First-principles data

| Formula | Space group | System | Method | Remark | Result |
|---|---|---|---|---|---|
| Ag1 S1 Sb1 | C2/m, #12 | - | r²SCAN | - | lowest ω_opt(Γ) (< 0 if imaginary) 25.14 cm^-1 |
| Br1 Cl1 K6 O2 | Cmmm, #65 | - | r2SCAN+rVV10 | - | mean atomic volume 27 Å³/atom |
| Mo1 S8 Ti2 Zr1 | P2/m, #10 | using the Ti2ZrMoSe8 cell parameters | PBEsol+DMFT | - | calculated bandgap 0.0 eV |
| Bi1 Sc2 Se1 | R3m, #160 | - | r²SCAN | - | Bi-site V_zz -7.53 ×10²¹ V/m²; asymmetry parameter of the electric field gradient at Bi 0.00; unsigned quadrupole coupling constant (QCC) of Bi 76.9 MHz; highest Bi NQR frequency 12.8 MHz; Se-site V_zz -2.62 ×10²¹ V/m²; asymmetry parameter of the electric field gradient at Se 0.00 |
| Cu1 Ge1 S4 Sc1 | I-4, #82 | - | HSE06 | - | calculated direct gap E_g,dir 2.970 eV |
| Cs1 Mg2 Rb3 Sn2 | Pm, #6 | - | r²SCAN | - | distance to the convex hull 3 meV atom⁻¹; crystal binding energy relative to isolated atoms 1.84 eV atom⁻¹; crystal density 3.15 g/cm³; spin-orbit-corrected formation energy per atom -0.236 eV atom⁻¹ |
| C13H10N2O3 | P-1 | - | r2SCAN+rVV10 shifted to the HSE06 gap | - | calculated blueshift of the absorption onset from the bandgap 0.18 eV; absorption threshold for vertical transitions at α = 10 μm⁻¹ 3.19 eV; optical absorption coefficient for vertical transitions at a wavelength of 589 nm 0.00 per μm; ideal PCE at 0.5 μm absorber thickness (direct transitions only) 7.4 % |
| film of NiGe (001) [Pnma] on Bi2Se3 (0001) [R-3m] | - | - | r2SCAN+rVV10 with HSE06 band edges | this method failed a lab check: a barrier's change between two metals on one substrate | p-type barrier height 1.13 eV |